r2SCAN+rVV10 run on GaSbSe₃ [Pnma, No. 62] finished: atomic volume = 26.2 Å^3/atom
HSE06 hybrid DFT run on BaK₂Mo₂O₈ [R3̄m, No. 166] finished: computed bandgap = 5.98 eV